monoclinic Ga2S3 (Cc, #9) was studied in r2SCAN+rVV10, where its volume of the unit cell equals 428.6 Å³ and its number of formula units Z equals 4. Sn2BiSbSe2S3 (Cm, #8) was studied in LDA, where its volume of the unit cell equals 461.9 Å³ and its number of formula units Z equals 2. scheelite-type BaWO4 (I41/a, #88) was studied in r2SCAN+U, where its volume of the unit cell equals 404.2 Å³ and its number of atoms in the cell equals 24. Within r2SCAN+U+rVV10, CsMnCl3 (R-3m) is found to have a volume of the unit cell (hexagonal axes, 45 atoms) of 1238 Å³. Within r²SCAN, NaAsTe2 (R-3m, #166) is found to have a volume of the unit cell (hexagonal axes) of 344.5 Å³ and a number of atoms in the cell of 12. Within HSE06, BaZnO2 (P3121, #152) is found to have a volume of the unit cell (Z = 3) of 201.8 Å³. Sc2SeS (R3m, #160) was studied in PBEsol, where its volume of the unit cell (hexagonal axes) equals 219.8 Å³ and its number of formula units Z equals 3. Hf4C3 (C2/c, #15) was studied in r²SCAN, where its volume of the unit cell equals 399.6 Å³, its number of atoms in the cell equals 28 and its volume per atom equals 14.27 Å³. CoInCu4 (Pm, #6) was studied in MACE-MPA-0 (machine-learned potential), where its volume of the unit cell equals 80.57 Å³, its number of atoms in the cell equals 6 and its volume per atom equals 13.43 Å³. KMgSb (P4/nmm) was studied in r²SCAN, where its volume of the unit cell (6 atoms) equals 191.8 Å³ and its volume per atom equals 31.96 Å³. Within r²SCAN, Zr4NO (I41md) is found to have a volume of the unit cell of 385.8 Å³ and a number of atoms in the cell of 24. ZrIrP (F-43m, #216) was studied in r²SCAN, where its volume of the unit cell (12 atoms) equals 217.4 Å³ and its volume per atom equals 18.12 Å³. Within rVV10, Pd2InTe (P-6m2, #187) is found to have a volume of the unit cell (4 atoms) of 86.88 Å³. Within r²SCAN, KNaCa2Cl2Br4 (Amm2) is found to have a volume of the unit cell of 586.7 Å³ and a number of atoms in the cell of 20. Within r²SCAN, FeB-type YNi (Pnma, #62) is found to have a volume of the unit cell (8 atoms) of 160.6 Å³ and a volume per atom of 20.08 Å³. RbPdF3 (R-3m, #166) was studied in HSE06, where its volume of the unit cell (hexagonal axes, Z = 12) equals 1040 Å³.